First-principles data

Formula & Symmetry & System & Method & Median phonon mean free path for heat conduction [nm] & Median vg (heat carriers) [km s⁻¹] & Median phonon scattering time for heat-carrying modes [ps] \\
\hline
AlLa3MgSe7 & P6_3, no. 173 & at 300 K & r²SCAN+rVV10 & 39 & 2.1 & 15 \\
Li2EuSiO4 & P3121 & at 600 K & r²SCAN & 17 & 3.0 & 5.5 \\
Ca2Se3Sr & P-3m1, no. 164 & at 300 K & r²SCAN+rVV10 & 29 & 2.2 & 13 \\
Ca3H2Sn & Cmcm, no. 63 & at 600 K & r²SCAN & 7.7 & 2.4 & 3.2 \\
As4SiSnZn2 & I-42m, no. 121 & at 300 K & r²SCAN & 220 & 2.4 & 75 \\
Rb2CuTaS4 & Fddd & at 300 K & r²SCAN+rVV10 & 10 & 1.6 & 6.3 \\
CaIn2O6Ti & R3, no. 146 & at 600 K & r²SCAN & 32 & 3.3 & 8.1 \\
Ca4N12P6S & I-43m, no. 217 & at 600 K & r²SCAN & 1.9 & 2.9 & 0.76 \\
CrO8Pt3 & P6_3mc, no. 186 & at 600 K & r²SCAN & 65 & 2.8 & 20 \\
Cl9Cs3Nb2 & P6_3/mmc, no. 194 & at 300 K & r²SCAN+rVV10 & 14 & 1.5 & 7.5 \\
BiSiTe3 & R-3 & at 300 K & r²SCAN+rVV10 & 52 & 1.4 & 30 \\
wurtzite BeTe & P6_3mc, no. 186 & at 300 K & r²SCAN & 140 & 2.2 & 63 \\
Mg2Co3CrS8 & R-3m & at 300 K & r²SCAN & 140 & 3.5 & 31 \\
pyrochlore Ge2Lu2O7 & Fd-3m, no. 227 & at 600 K & r²SCAN & 17 & 3.5 & 3.2 \\
Ba2BiMnS5 & Cmc2_1, no. 36 & at 300 K & r²SCAN+rVV10 & 15 & 1.6 & 7.9 \\
rock-salt OZn & Fm-3m, no. 225 & at 300 K & r²SCAN & 31 & 3.5 & 7.9 \\